Calculations on substitutional Li on the B site in hexagonal boron nitride (under the most favorable growth conditions for the defect) with r2SCAN+rVV10 with HSE06 band edges yield a midgap formation energy of 5.28 eV.
With r2SCAN+SOC, we obtain for CrCoRh₆ [P4/mmm, #123] a Co orbital magnetic moment (spin quantization axis along c) of 0.094 μ_B and an orbital moment per Co atom (M ∥ a) of 0.083 μ_B.
With DFT-r2SCAN, we obtain for Hf3Pd2Al4 [C2/m] a modulus of rigidity of 71.6 GPa, a modulus of elasticity of 183 GPa, a Poisson ratio (ν) of 0.28, a density of 9.12 g/cm3, a bulk modulus −V(∂P/∂V) of 138 GPa and a universal anisotropy factor A_U of 0.11.
Calculations on Y₆Pd₅Ga [Cmmm, #65] with DFT-r2SCAN yield an electric field gradient (EFG) V_zz at gallium nuclei of -1.55 ×10²¹ V/m², a quadrupole asymmetry parameter for gallium of 0.32, an absolute value of the nuclear quadrupole coupling constant of gallium of 6.42 MHz and a highest pure quadrupole resonance frequency of gallium of 3.26 MHz.